First-principles data

formula & symmetry & method & elastic stiffness constant C$_{16}$ [GPa] \\
\hline
Ca$_3$Co(SeO$_3$)$_4$ & No. 88 & r2SCAN+U & -2.4 \\